Simulation summary

| formula | space group | theory | result |
|---|---|---|---|
| Ti8MgPdZn2 | I4/mmm | GGA-PBEsol | volume of the unit cell (24 atoms) 387.1 Å³; volume per atom 16.13 Å³ |
| MgCd2PAs | P3m1 | GGA-PBE | volume of the unit cell (Z = 1) 109.9 Å³ |
| Be2CuAlTe4 | I-42m | PET-OMat-S (machine-learned potential) | volume of the unit cell (Z = 2) 405.0 Å³ |
| Al6As2PSb3 | Cm | GGA-PBEsol | volume of the unit cell 613.3 Å³; number of formula units Z 2 |